Simulation summary

Na$_{3}$MoO$_{3}$F$_{3}$ (R3) | r²SCAN | vibrational contribution to the free energy at 50 K: 57 meV/atom | vibrational contribution to the free energy at 100 K: 55 meV/atom | vibrational contribution to the free energy at 200 K: 44 meV/atom | vibrational contribution to the free energy at 298 K: 24 meV/atom | vibrational contribution to the free energy at 600 K: -76 meV/atom | vibrational contribution to the free energy at 1000 K: -264 meV/atom
Ca3Te2Se (Immm) | r2SCAN+rVV10 | vibrational contribution to the free energy at 50 K: 24 meV/atom | vibrational contribution to the free energy at 100 K: 19 meV/atom | vibrational contribution to the free energy at 200 K: -4 meV/atom | vibrational contribution to the free energy at 298 K: -38 meV/atom | vibrational contribution to the free energy at 600 K: -188 meV/atom | vibrational contribution to the free energy at 1000 K: -447 meV/atom
LiLaS$_{2}$ (P2$_{1}$/c) | r²SCAN | vibrational contribution to the free energy at 50 K: 39 meV/atom | vibrational contribution to the free energy at 100 K: 36 meV/atom | vibrational contribution to the free energy at 200 K: 21 meV/atom | vibrational contribution to the free energy at 298 K: -5 meV/atom | vibrational contribution to the free energy at 600 K: -124 meV/atom | vibrational contribution to the free energy at 1000 K: -341 meV/atom
Cu₂MgSiTe₄ (I4̄2m, tetragonal) | r2SCAN+rVV10 | vibrational contribution to the free energy at 50 K: 28 meV/atom | vibrational contribution to the free energy at 100 K: 22 meV/atom | vibrational contribution to the free energy at 200 K: -1 meV/atom | vibrational contribution to the free energy at 298 K: -36 meV/atom | vibrational contribution to the free energy at 600 K: -184 meV/atom | vibrational contribution to the free energy at 1000 K: -440 meV/atom
Ca$_{5}$MgSe$_{6}$ (C2/m) | r2SCAN+rVV10 | vibrational contribution to the free energy at 50 K: 28 meV/atom | vibrational contribution to the free energy at 100 K: 25 meV/atom | vibrational contribution to the free energy at 200 K: 5 meV/atom | vibrational contribution to the free energy at 298 K: -25 meV/atom | vibrational contribution to the free energy at 600 K: -162 meV/atom | vibrational contribution to the free energy at 1000 K: -403 meV/atom
Ba$_{6}$N$_{2}$Te$_{3}$ (R$\bar{3}$c) | r2SCAN+rVV10 | vibrational contribution to the free energy at 50 K: 21 meV/atom | vibrational contribution to the free energy at 100 K: 13 meV/atom | vibrational contribution to the free energy at 200 K: -17 meV/atom | vibrational contribution to the free energy at 298 K: -58 meV/atom | vibrational contribution to the free energy at 600 K: -227 meV/atom | vibrational contribution to the free energy at 1000 K: -511 meV/atom
I₁₂La₆NaOs (R3̄, rhombohedral) | r2SCAN+rVV10 | vibrational contribution to the free energy at 50 K: 13 meV/atom | vibrational contribution to the free energy at 100 K: 3 meV/atom | vibrational contribution to the free energy at 200 K: -32 meV/atom | vibrational contribution to the free energy at 298 K: -80 meV/atom | vibrational contribution to the free energy at 600 K: -270 meV/atom | vibrational contribution to the free energy at 1000 K: -583 meV/atom
BaSb3 (C2/m) | r2SCAN+rVV10 | vibrational contribution to the free energy at 50 K: 16 meV/atom | vibrational contribution to the free energy at 100 K: 8 meV/atom | vibrational contribution to the free energy at 200 K: -24 meV/atom | vibrational contribution to the free energy at 298 K: -67 meV/atom | vibrational contribution to the free energy at 600 K: -245 meV/atom | vibrational contribution to the free energy at 1000 K: -541 meV/atom